First-principles data

Mg17AuAl11 (Cm) by r2SCAN → mean atomic volume 19.5 Å³/atom
La10Si8O3 (P6/mmm) by r2SCAN → lightness in the CIE L*a*b* color space 72, CIELAB a* 4, CIE 1976 b* coordinate 2, colour coordinate C* (CIELAB) 4
YFeNi$_{4}$ (No. 187) by r2SCAN → net magnetic moment μ 0.74 μB per atom [expt.: YFeNi4 (P6/mmm): saturation moment per atom 0.597 μB]
TlCrBr$_{4}$ (No. 15) by r2SCAN+U+rVV10 → fully spin-polarised energy range at the top of the valence band 0.01 eV, energy of the other spin channel's band edge above the conduction band minimum 1.44 eV